Simulation summary

Calculations on V3Rh3Pd2 intermetallic in Pmmm, no. 47 with r²SCAN yield a cell volume V of 111.3 Å³, a number of atoms in the cell of 8 and a volume per atom of 13.91 Å³.